First-principles data

DFT-r2SCAN run on CaSrBa2Li2Si2N6 in C2/c, no. 15 finished: volume of the unit cell = 1643 Å³, number of atoms in the cell = 112
DFT-PBEsol run on Ag2CdGeSSe3 in Amm2 finished: volume of the unit cell = 794.2 Å³, number of formula units Z = 4